Calculated properties

Formula; Space group; Theory; Remark; Net moment per formula unit [μB]
Ba2MnMoO6; I4/mmm; RPBE; not the ground state; 4.98
CsScTe2; R-3m; r2SCAN+rVV10; -; 0.00
GeSb2O7; C2221; r2SCAN+rVV10; -; 0.00
Hf3As2; Pnma; r²SCAN; -; 0.00
NaCa3Gd4Ti3Ta4NbO28; P1; r²SCAN; -; 0.00
C2NS2Cl3; P2_1/m; r2SCAN+rVV10; -; 0.00
TlCdF3; P4mm; r²SCAN; -; 0.00
MnFe2PtPd2; P4mm; HSE03; -; 0.00
Fe3AlGe; Pm-3m; LDA; another spin order may be lower; 5.35
WSI4; I4; r2SCAN+rVV10; -; 0.00
Zr5B8Sb2; P-6m2; r²SCAN; -; 0.00
U2CoAl4Ge2; I4/mmm; r²SCAN; -; 0.00
MnO2; P42nm; PBEsol+U; -; 0.00
VCu3; P6_3/mmc; GGA-PBEsol; not the ground state; 1.55
FeAl; Pm-3m; GGA-PBEsol; other calculations of this phase find no net moment; 0.70
Ni3Au; Fm-3m; GGA-PBEsol; another spin order may be lower; 1.41
Cs3Rb2PuF9; P-3m1; r²SCAN; -; 4.00
Sr3Fe2TeO9; P-3m1; r²SCAN; -; 0.00
MnAu4; I4/m; HISS; -; 4.56
CuCdCr4Se8; F-43m; r²SCAN; -; 11.16
Gd4NiGe3O13; P63; r²SCAN; the magnetic order is undecided; 0.00
NbPSe; Immm; GGA-PBEsol; -; 0.00
Cu2MgAl3PS5; P-4m2; r²SCAN; -; 0.00
MgNiAs; Pnma; r²SCAN; -; 0.00